DFT results

[DFT (r2SCAN)] SnV4O12 (C2): magnetic moment = 0.00 μB/formula unit
[DFT (r2SCAN)] rubidium potassium iron fluoride RbKFe2F8 (Pmmn): net moment per formula unit = 0.00 μB
[r²SCAN+rVV10] sodium tin nitride NaSn2N3 (Cmc2_1): magnetic moment = 0.00 μB/formula unit
[HSE12s] AgRuAu2 (I-4m2) (remark: another spin order may be lower): total spin moment = 2.72 μB/formula unit
[BLYP] NiO (Fm-3m) (remark: in its own antiferromagnetic order): net magnetic moment = 0.00 μB/formula unit
[DFT (r2SCAN)] Re-Rh-Ir compound Re2Rh2Ir (R3m): magnetic moment = 0.00 μB per formula unit
[DFT (r2SCAN)] praseodymium iron phosphide PrFe2P2 (I4/mmm) (remark: 4f moments left out): net magnetic moment = 0.00 μB per formula unit
[HSEsol] chalcopyrite SnCdP2 (I-42d): total magnetic moment per formula unit = 0.00 μB
[r²SCANh] Mg8Hg3ZnS12 (P1): magnetic moment per formula unit = 0.00 μB
[DFT (r2SCAN)] calcium nickel arsenide Ca2Ni3As4 (P4mm): total magnetic moment = 0.00 μB per formula unit
[DFT (r2SCAN)] potassium magnesium chloride K6MgCl8 (Cmce): magnetic moment per formula unit = 0.00 μB
[DFT (r2SCAN)] Lu3B5O12 (Pmna): net magnetic moment = 0.00 μB per formula unit